First-principles data

Crystal & Symmetry & System & Method & Calculated E$_{P}$ at the smallest direct gap [eV] \\
\hline
CaNb2O6 & P-3 & gap: HSE06, wavelength: 589, thickness: 500 & DFT (r2SCAN) & 0.22 \\
La2W3O12 & P-421m & gap: HSE06, wavelength: 589, thickness: 500 & DFT (r2SCAN) & 0.02 \\
triclinic BaRb$_{3}$Sb$_{4}$YZr & P1 & - & DFT (r2SCAN) & 0.07 \\